DFT results

crystal; space group; system; method; result; measured
Nb12WO33; C2; -; r²SCAN; "Cv(50 K) 129 J/(mol K); Cv(100 K) 368 J/(mol K); Cv(200 K) 699 J/(mol K); Cv(298 K) 865 J/(mol K); Cv(600 K) 1053 J/(mol K); Cv(1000 K) 1109 J/(mol K)"; -
epsilon-trinickel nitride(11-20) surface (Ni3N); -; 4.5 Å film; PBEsol+DMFT; electronic specific heat coefficient 40.56 mJ/(mol K²); -
MnNi2Rh; I-4m2; -; r²SCAN; "energy above the convex hull 59 meV atom⁻¹; E_coh 4.65 eV per atom; DOS at EF 1.01 per eV per atom; bare electronic specific heat coefficient γ 9.52 mJ/(mol K²); ρ 9.47 g/cc"; -
PtCaGe; #62; -; ab initio molecular dynamics (r2SCAN, at a learned potential's melting point); "melting enthalpy ΔHm from first-principles molecular dynamics 74.4 kJ/mol; (V_liquid − V_solid)/V_solid at Tm 11.6 %; volume per atom of the crystalline phase at the predicted melting temperature (DFT-MD) 21.38 Å^3/atom; AIMD liquid density at the calculated melting point 7.14 g/cc; average atomic diffusion coefficient in the melt at the calculated melting point (AIMD) 1.6 10⁻⁵ cm²/s; DFT-MD melt DOS(EF) at the computed melting point 0.43 per eV and atom"; -
LaFeNi3Cu; P-6m2; -; r²SCAN; "energy above the convex hull 53 meV atom⁻¹; E_coh 4.56 eV per atom; DOS at EF 0.62 per eV per atom; bare electronic specific heat coefficient γ 8.76 mJ/(mol K²); ρ 8.20 g/cc"; -
Ti5Si3 (pentatitanium trisilicide); #140; -; r²SCAN; "Cv(50 K) 17.6 J/(mol K); Cv(100 K) 76.0 J/(mol K); Cv(200 K) 148.0 J/(mol K); Cv(298 K) 172.8 J/(mol K); Cv(600 K) 192.0 J/(mol K); Cv(1000 K) 196.8 J/(mol K)"; Ti5Si3 (P63/mcm): heat capacity = 187 J/(mol K) (298.15 K)
NASICON-type calcium titanium phosphate (CaTi4(PO4)6); -; -; r²SCAN; "Cv(50 K) 77 J/(mol K); Cv(100 K) 214 J/(mol K); Cv(200 K) 427 J/(mol K); Cv(298 K) 560 J/(mol K); Cv(600 K) 752 J/(mol K); Cv(1000 K) 822 J/(mol K)"; -
AuY3Ge3; #12; -; r²SCAN; "energy above the convex hull 31 meV atom⁻¹; E_coh 4.84 eV per atom; DOS at EF 0.30 per eV per atom; bare electronic specific heat coefficient γ 5.04 mJ/(mol K²); ρ 7.41 g/cc; SOC-corrected formation energy -0.931 eV per atom"; -
Eu3Ga2; C2/c; -; r²SCAN; "energy above the convex hull 0.0 meV atom⁻¹; E_coh 2.92 eV per atom; DOS at EF 0.84 per eV per atom; bare electronic specific heat coefficient γ 9.95 mJ/(mol K²); ρ 6.95 g/cc"; -
PdBaTeO6; #149; -; r²SCAN; "entropy of lattice vibrations at 50 K 17.1 J/(mol K); entropy of lattice vibrations at 100 K 52.2 J/(mol K); entropy of lattice vibrations at 200 K 120.6 J/(mol K); entropy of lattice vibrations at 298 K 180.0 J/(mol K); entropy of lattice vibrations at 600 K 312.3 J/(mol K); entropy of lattice vibrations at 1000 K 421.2 J/(mol K)"; -
AuGa2:Ag (1 Ag_Au per 7 Au sites); -; -; r²SCAN; "excess volume relative to the pure elements 1.87 %; heat of formation (ΔH_form) -0.180 eV/atom; signed distance to the convex hull of competing phases (negative if stable) 0.013 eV/atom"; -
MnCuS2; #8; -; r²SCAN; "energy above the convex hull 92 meV atom⁻¹; E_coh 3.87 eV per atom; DOS at EF 0.31 per eV per atom; bare electronic specific heat coefficient γ 2.96 mJ/(mol K²); ρ 4.00 g/cc"; -